Calculated properties

Pt₃MnSr₂Sb₄ in P-4m2, #115
functional: r2SCAN meta-GGA
μ_0M_s: 0.20 T
spin polarization at the Fermi level: -12 %

Rh2CoGa in P4/mmm
functional: r2SCAN meta-GGA
μ_0M_s: 0.69 T
spin polarization at the Fermi level: -74 %